{"compound": "AlCm3TiS7", "space_group": "P63", "method": "DFT (r2SCAN)", "net magnetic moment [μB per formula unit]": 5, "volume magnetization μ0M [T]": 0.23}
{"compound": "Fr2CmO3", "space_group": "Cmc2_1", "method": "DFT (r2SCAN)", "net magnetic moment [μB per formula unit]": 6, "volume magnetization μ0M [T]": 0.47, "spin polarization at EF [%]": 100}
{"compound": "Cs2LiCmCl6", "space_group": "Fm-3m", "method": "r2SCAN+rVV10", "net magnetic moment [μB per formula unit]": 7, "volume magnetization μ0M [T]": 0.28}